C10H5Cl2NO2 (space group P-1), at 2 GPa / GW (G₀W₀@r²SCAN) / computed VBM–CBM gap: 4.78 eV
C12H19NO4 (space group P21) / r²SCAN+rVV10 / energy separation ΔE to the next valence band: 0.00 eV
Co2PtTi (space group P4/mmm), V_Pt^0, supercell size: 32 atoms / SOGGA / DOS within ~0.4 eV of E_F: 0.998 states/eV per atom / spin polarization P close to the Fermi level: -49.23 % / total magnetic moment per cell: 12.87 μ_B / largest local spin magnetic moment μ_spin: 1.038 μ_B
TaWFe4 (space group F-43m) / r2SCAN meta-GGA / net spin moment: 1.60 μB per atom
LuOs2Si2 (space group I4/mmm) / r2SCAN meta-GGA / n(Si 3p) per atom summed over filled states: 2.8 / barycentre of the filled part of the Si 3p band referenced to the Fermi energy: -4.15 eV
Co3Lu (space group R-3m) / RPBE / ΔE_f: -0.20 eV/atom
pyrochlore yttrium pyrogermanate, XPS O 1s signal, reference: IrO2, in space group 136 / r2SCAN meta-GGA / VBM-referenced binding energy (BE): 528.23 eV / core-level shift (CLS): -1.77 eV / ΔBE (initial-state contribution): -3.53 eV / final-state screening contribution to the chemical shift: 1.76 eV
Cl18N4P6 (space group P21/m) / r²SCAN+rVV10 / E_hull: 10 meV per atom / cohesion energy: 3.08 eV/atom / ρ: 2.16 g/cc
Sc5SiS5 (space group C2/m) / DFT-LDA / DOS within ~0.4 eV of E_F: 0.228 states/eV per atom
CuPtSr (space group Imma) / r2SCAN meta-GGA / ΔE_f: -0.55 eV/atom
Cs3BaHg2Cl9 (space group P-3m1) / r²SCAN+rVV10 / computed VBM–CBM gap: 1.87 eV
TbTe2Tl (space group R-3m) / r²SCAN+rVV10 / bulk/shear modulus ratio: 1.64 / longitudinal sound velocity: 2.96 km/s / speed of sound (transverse waves): 1.72 km/s / mean sound speed: 1.90 km/s / Θ_D: 175 K / minimum phonon thermal conductivity: 0.34 W/m-K
Ag2Rb2SnTe4 (space group Fmm2) / r²SCAN+rVV10 shifted to the HSE06 gap / computed optical absorption onset relative to E_g: 0.56 eV / threshold energy for direct absorption of 10 per micrometer: 2.04 eV / optical absorption coefficient for vertical transitions at a wavelength of 589 nm: 14 per μm / ideal solar cell efficiency for a 0.5 μm thick absorber with direct absorption only: 19.5 %
β-silicon nitride, (V_Si + O_i) complex / r2SCAN meta-GGA (remark: v_Si–O_i(+2) can rearrange into a lower defect; v_Si–O_i(0) can rearrange into a lower defect; v_Si–O_i can rearrange into a lower defect) / ε(0/2+) − E_v: 0.12 eV
amorphous C19H30O7Si44 (mass density 2.209 g cm⁻³) / r²SCAN+rVV10 (remark: a learned potential made the glass) / specific heat capacity in the harmonic approximation at 100 K: 0.252 kJ/(kg K) / specific heat capacity in the harmonic approximation at 150 K: 0.428 kJ/(kg K) / specific heat capacity in the harmonic approximation at 200 K: 0.589 kJ/(kg K) / specific heat capacity in the harmonic approximation at 250 K: 0.728 kJ/(kg K) / specific heat capacity in the harmonic approximation at 300 K: 0.844 kJ/(kg K) / specific heat capacity in the harmonic approximation at 400 K: 1.02 kJ/(kg K)
perovskite calcium zirconium sulfide / r²SCAN + SOC / undoped electrical conductivity over relaxation time at 900 K: 0.00072 ×10¹⁸ per Ω m s